Simulation summary

rhodium vanadate (RhVO4) (space group Cmcm), at 600 K | r2SCAN | median free path ℓ of the phonons that carry heat 51 nm | v_median of heat-carrying phonons 3.4 km s⁻¹ | median relaxation time of heat-carrying phonons 15 ps
YMg2Rh2 (space group P4/mbm) | r2SCAN (remark: metallic, and in good metals electrons carry most of the heat) | K/μ 2.13 | longitudinal speed of sound 4.98 km s⁻¹ | speed of sound (transverse waves) 2.67 km s⁻¹ | average sound speed v_avg 2.98 km s⁻¹ | Debye characteristic temperature 339 K | minimum lattice thermal conductivity 0.84 W m⁻¹ K⁻¹